DFT results

| crystal | system | theory | remark | result |
|---|---|---|---|---|
| P substituting for Ge at the NiGe(001)/Ge(001) interface | 1.03·10¹⁴ at./cm² | DFT (r2SCAN) | the contact is strongly strained; an idealized interface; this method failed its lab check | energy difference ΔE (Ge site in the bulk-like region of NiGe minus main interfacial site) 0.26 eV |
| Ga in place of Si at the interface of NiSi2(111) on Si(111), type B | 1.95×10¹⁴ per cm² | DFT (r2SCAN) | an idealized interface; this method failed its lab check | energy difference ΔE for Si-site substitution in bulk-like Si, measured from the main interface site 0.61 eV; energy at the substitutional site in the sixth Si atomic layer relative to the main interface site 0.61 eV; site energy when replacing a host atom in the third silicon atomic layer, with the main interface site taken as zero 0.57 eV; energy for Si-site substitution in the second atomic layer of Si with respect to the main interfacial site 0.56 eV; energy of the substitutional solute in the first atomic layer on the Si side, relative to the primary interface site 0.47 eV; relative energy E_rel at the silicon site in the 1st atomic plane of NiSi2 (main interface site taken as zero) 0.03 eV |
| Si→B substitution at the CoSi2(001)/Si(001) interface (0.5 ML Co model) | 1.69·10¹⁴ at./cm² | DFT (r2SCAN) | another sort of site lies lower; the contact is strongly strained; an idealized interface; this method failed its lab check | energy difference ΔE (Si site in the bulk-like region of CoSi2 minus main interfacial site) 1.23 eV |
| phosphorus replacing germanium or silicon at the interface between the Ge layer and the Si0.25Ge0.75(001) substrate | 1.59·10¹⁴ at./cm² | DFT (r2SCAN) | the alloy is an ordered stand-in | energy difference ΔE (Ge site in the bulk-like region of Si0.25Ge0.75 minus main interfacial site) 0.01 eV; energy difference ΔE (Si site in the bulk-like region of Si0.25Ge0.75 minus main interfacial site) 0.07 eV; ΔE (replacing Ge in Si0.25Ge0.75 atomic layer 6, with respect to the main interface site) -0.01 eV; energy relative to the main interface site (Ge site, third atomic layer of Si0.25Ge0.75) 0.00 eV; substitutional impurity energy on the silicon site in the second atomic plane of Si0.25Ge0.75, referenced to the principal interface site 0.06 eV; substitutional impurity energy on the germanium site in the second atomic plane of Si0.25Ge0.75, referenced to the principal interface site 0.01 eV |
| In substituting for Si at the Si(111)/SiO2 interface (graded model) | 1.95·10¹⁴ at./cm² | DFT (r2SCAN) | energies inside the insulator are largely the cost of charging the slab; an idealized interface; this method failed its lab check | energy difference ΔE for Si-site substitution in bulk-like Si, measured from the main interface site 0.09 eV; energy at the substitutional site in the sixth Si atomic layer relative to the main interface site 0.09 eV; site energy when replacing a host atom in the third silicon atomic layer, with the main interface site taken as zero 0.00 eV; energy of the substitutional solute in the first atomic layer on the Si side, relative to the primary interface site 0.41 eV; energy for Si-site substitution in the second atomic layer of Si with respect to the main interfacial site 0.23 eV; energy difference ΔE (Si site in the bulk-like region of SiO2 minus main interfacial site) 5.42 eV |
| Sb substituting for Ge at the NiGe(101)/Ge(111) interface | 1.79·10¹⁴ at./cm² | DFT (r2SCAN) | an idealized interface; this method failed its lab check | energy difference ΔE for Ge-site substitution in bulk-like Ge, measured from the main interface site 1.25 eV; energy at the substitutional site in the sixth Ge atomic layer relative to the main interface site 1.11 eV; site energy when replacing a host atom in the third germanium atomic layer, with the main interface site taken as zero 0.88 eV; energy of the substitutional solute in the first atomic layer on the Ge side, relative to the primary interface site 0.54 eV; relative energy E_rel at the germanium site in the 1st atomic plane of NiGe (main interface site taken as zero) 0.00 eV; energy difference ΔE (Ge site in the bulk-like region of NiGe minus main interfacial site) 0.56 eV |
| Cl as an interstitial at the interface of TiSi(101) on Si(001) | 1.69×10¹⁴ per cm² | hybrid DFT (HSE06) | another sort of site lies lower; a lone dopant may differ; an idealized interface; the same calculation in r2SCAN failed its lab check | energy difference, interstitial in the Si interior minus principal interface site 1.25 eV; energy of the interstitial configuration at the interface, measured from the primary interface site 0.00 eV; relative energy E_rel at the silicon site in the 1st atomic plane of TiSi (main interface site taken as zero) -1.24 eV; energy of the interstitial configuration in the interior of the TiSi layer, measured from the primary interface site 2.39 eV |
| Al substituting for Si at the C54-TiSi2(111)/Si(001) interface | 1.12·10¹⁴ at./cm² | DFT (r2SCAN) | an idealized interface; this method failed its lab check | energy difference ΔE for Si-site substitution in bulk-like Si, measured from the main interface site 1.32 eV; energy change on moving the dopant from the main interface site to the Si lattice site in the seventh atomic layer on the Si side 1.20 eV; site energy when replacing a host atom in the third silicon atomic layer, with the main interface site taken as zero 0.57 eV; energy for Si-site substitution in the second atomic layer of Si with respect to the main interfacial site 0.22 eV; energy of the substitutional solute in the first atomic layer on the Si side, relative to the primary interface site 0.00 eV; E(X_Ti, second atomic layer, C54-TiSi2) − E(main interface site) -0.04 eV |
| C occupying the Si site at the SiO2/Si(111) boundary, abrupt model | 1.95·10¹⁴ at./cm² | DFT (r2SCAN) | energies inside the oxide are probably several eV too high; an idealized interface; this method failed its lab check | energy difference ΔE for Si-site substitution in bulk-like Si, measured from the main interface site 0.89 eV; energy at the substitutional site in the sixth Si atomic layer relative to the main interface site 0.79 eV; site energy when replacing a host atom in the third silicon atomic layer, with the main interface site taken as zero 0.64 eV; energy for Si-site substitution in the second atomic layer of Si with respect to the main interfacial site 0.00 eV; energy of the substitutional solute in the first atomic layer on the Si side, relative to the primary interface site 2.55 eV; energy of the interstitial configuration in the interior of the SiO2 layer, measured from the primary interface site 3.58 eV |
| Ge/Si(110) heterostructure with an interfacial Ge or Si atom replaced by In | 1.59·10¹⁴ at./cm² | DFT (r2SCAN) | - | energy for Ge-site substitution in the second atomic layer of Ge with respect to the main interfacial site 0.00 eV; energy difference ΔE for Ge-site substitution in bulk-like Ge, measured from the main interface site -0.04 eV |
| Ge/Si0.25Ge0.75(001) heterojunction with Cu incorporated interstitially at the interface | 1.59·10¹⁴ at./cm² | DFT (r2SCAN) | another sort of site lies lower; the alloy is an ordered stand-in | energy difference ΔE (Ge site in the bulk-like region of Si0.25Ge0.75 minus main interfacial site) -0.35 eV; energy of the interstitial configuration in the interior of the Si0.25Ge0.75 layer, measured from the primary interface site -0.01 eV; energy difference ΔE (Si site in the bulk-like region of Si0.25Ge0.75 minus main interfacial site) -0.37 eV; energy of the interstitial configuration at the interface, measured from the primary interface site 0.00 eV; energy of the substitutional solute in the first atomic layer on the Ge side, relative to the primary interface site -0.48 eV; energy for Ge-site substitution in the second atomic layer of Ge with respect to the main interfacial site -0.51 eV |
| selenium replacing germanium or silicon at the interface of Si0.5Ge0.5 grown on (001)-oriented germanium | 1.55·10¹⁴ at./cm² | DFT (r2SCAN) | the alloy is an ordered stand-in | relative energy E_rel at the germanium site in the 1st atomic plane of Si0.5Ge0.5 (main interface site taken as zero) 0.00 eV; substitutional impurity energy on the germanium site in the second atomic plane of Si0.5Ge0.5, referenced to the principal interface site 0.00 eV; energy difference ΔE (Ge site in the bulk-like region of Si0.5Ge0.5 minus main interfacial site) -0.04 eV |
| Ge/Si(001) heterostructure with an interfacial Ge or Si atom replaced by Mg | 1.69·10¹⁴ at./cm² | DFT (r2SCAN) | - | energy for Ge-site substitution in the second atomic layer of Ge with respect to the main interfacial site 0.00 eV; energy difference ΔE for Ge-site substitution in bulk-like Ge, measured from the main interface site -0.08 eV |